Calculated properties

monoclinic K2B2Se7 (space group C2/c), at 600 K by r²SCAN+rVV10 -> lattice thermal conductivity 0.53 W/(m·K), isotopically pure κph 0.54 W/(m·K), lattice contribution to the thermal conductivity with 100 nm grains 0.48 W/(m·K), lattice contribution to the thermal diffusivity 0.34 mm²/s, volumetric specific heat at constant volume 1.55 MJ/(m³ K), mode-heat-capacity-weighted average anharmonic linewidth as a percentage of frequency 6.2
Sc2S2Te (space group R3m) by rVV10 -> lowest optical phonon frequency at Γ (imaginary shown as negative) 67.15 cm^-1
monoclinic YWN3 (space group Pm), at 600 K by r2SCAN meta-GGA -> frequency at 50% cumulative lattice thermal conductivity for 100 nm grains 93 cm^-1, frequency at 90% cumulative lattice thermal conductivity for 100 nm grains 404 cm^-1
CrTiO4 (space group Cmmm) by r²SCANh (remark: the magnetic order is undecided) -> energy of the lowest non-ferromagnetic order relative to the ferromagnetic state 26 meV per magnetic atom
tetragonal Zr2Pt2GaBi (space group I-42d), vacant bismuth site (VBi), in the growth that favours it most by r²SCAN with HSE06 band edges (remark: further charges may be stable) -> defect formation energy at mid-gap 3.32 eV
orthorhombic Lu7YO12 (space group I2_12_12_1), at 300 K by r2SCAN meta-GGA -> frequency at 50% cumulative lattice thermal conductivity for 100 nm grains 66 cm^-1, frequency at 90% cumulative lattice thermal conductivity for 100 nm grains 135 cm^-1
rhombohedral In3SnO6 (space group R-3), at 300 K by r2SCAN meta-GGA -> frequency at 50% cumulative lattice thermal conductivity for 100 nm grains 59 cm^-1, frequency at 90% cumulative lattice thermal conductivity for 100 nm grains 154 cm^-1
BaSrCuO3 (space group Pmmm), 1 + 1 superlattice by r²SCAN+rVV10 (remark: doubtful: it includes the strain energy of another functional's geometry) -> formation energy per atom -2.3 eV atom⁻¹
BaGe3 (space group P63/mmc), (10-11) surface, ending in 2 Ge over Ba by r2SCAN meta-GGA -> vertical relaxation of surface germanium (negative towards the centre of the slab) -0.10 Å
Ge2Si (space group Imm2), -1.5% uniaxial strain along [001] by DFT (PBEsol) -> volume 22 Å³ per atom
monoclinic LiMn2(PO4)2 (space group P2_1) by r²SCAN+U -> formation energy per atom -2.4 eV atom⁻¹
orthorhombic MnTh2N3 (space group Immm) by r2SCAN meta-GGA -> magnetic moment per atom 0.0 μB/atom
rhombohedral Li6BiP (space group R-3m) by r²SCAN shifted to the HSE06 gap -> calculated onset energy in excess of the band gap Eg 1.45 eV, direct absorption onset at α = 10 μm⁻¹ 2.98 eV, direct absorption coefficient at 589 nm 0.16 per μm, photovoltaic efficiency limit of a 0.5 μm film from direct optical transitions 5.6 %
Y2Sb2O (space group C2/m) by r²SCAN+rVV10 -> average volume of yttrium atoms by Bader partitioning 15.3 Å^3, average volume of antimony atoms by Bader partitioning 39.1 Å^3, average volume of oxygen atoms by Bader partitioning 13.8 Å^3
Cu2InGaSe4 (space group I-4) by r2SCAN meta-GGA -> zz component of the In electric-field-gradient tensor in its principal axis system -1.02 ×10²¹ V/m², asymmetry parameter η of the In EFG tensor 0.00, In quadrupolar coupling magnitude 19.0 MHz, highest-frequency In NQR line 3.17 MHz, zz component of the Ga electric-field-gradient tensor in its principal axis system 0.37 ×10²¹ V/m², asymmetry parameter η of the Ga EFG tensor 0.00
Li2CuP2O7 (space group C2/c) by r2SCAN meta-GGA -> G-modulus 24.5 GPa, elastic modulus 63.7 GPa, Poisson ratio (ν) 0.30, density 2.85 g/cm³, bulk modulus 43.7 GPa, elastic anisotropy (universal index) 3.7
Ba8ZrTi7O24 (space group I4mm), (100) surface, ending in Ba8O8 over ZrTi7O16, from the bulk band edges by HSE06 hybrid DFT -> surface ionization energy 3.7 eV
monoclinic MgRuO4 (space group P2_1/c), at 600 K by r2SCAN meta-GGA -> frequency below which phonons contribute 50% of κL 94 cm^-1, frequency below which phonons contribute 90% of κL 258 cm^-1
tetragonal NaAlTe2 (space group I4/mcm) by r²SCAN+rVV10 (remark: without LO-TO splitting) -> highest-frequency Γ mode without LO–TO splitting 346 cm^-1
orthorhombic RbAgO2 (space group Cmcm), temperature: 300, carriers: electrons, doping: 19 by r²SCAN's bands with HSE06's correction to the gap (without spin-orbit coupling) -> calculated E_CBM − E_VBM of the bands used 2.75 eV
I4/mmm La2O2Te(103) on Pn-3m Cu2O(110) by r²SCAN+rVV10 with HSE06 band edges -> barrier height for holes going from the film to the substrate 0.194 eV, barrier height for electrons going from the substrate to the film 0.859 eV
orthorhombic AgNO2 (space group Imm2) by r²SCAN+rVV10 -> electron effective mass 1.90 mₑ
TaNbAuC (space group R3m) by r2SCAN meta-GGA -> mean net atomic charge of Ta from Bader analysis 1.64 e, mean net atomic charge of Nb from Bader analysis 1.36 e, mean net atomic charge of Au from Bader analysis -1.02 e, mean net atomic charge of C from Bader analysis -1.97 e
tetragonal SrNiZnGe2 (space group I-4m2) by r2SCAN meta-GGA (remark: metallic, and in good metals electrons carry most of the heat) -> K/μ 1.77, longitudinal wave velocity 4.65 km s⁻¹, shear wave velocity 2.64 km s⁻¹, mean sound velocity vm 2.93 km s⁻¹, Debye temperature (ΘD) 330 K, κL,min 0.79 W/(m·K)